When rhombohedral Nb$_4$Ru(10$\bar{1}$0) (R$\bar{3}$m) is calculated with r²SCAN, the surface energy is 2.69 J/m^2. When the (170) surface of Mn2B3 (Cmcm) is calculated with r²SCAN, the surface energy is 1.93 J/m^2. We ran r²SCAN on the (110) surface of Sc5In2Te2 (Cmce) (ending in half a plane of Sc over Sc and In) and found that its surface energy is 1.08 J/m^2. We ran r2SCAN+SOC on the (110) surface of MgZr2Mo (P4/mmm) (7.2 Å film) and found that its surface energy is 1.74 J/m^2. We ran r²SCAN on the (001) surface of La3Cr2N6 (I4/mmm) (ending in N over La) and found that its surface energy is 0.85 J/m^2. We ran r²SCAN on hexagonal NaCrTe$_2$(0001) (P6$_3$mc) and found that its surface energy is 0.47 J/m^2. We ran GGA-PBEsol on hexagonal TiPo(10$\bar{1}$0) (P6$_3$/mmc) (9.7 Å film) and found that its surface energy is 0.67 J/m^2. When orthorhombic RhSn$_4$(110) (Ccce) (11.1 Å film) is calculated with r²SCAN, the surface energy is 0.71 J/m^2.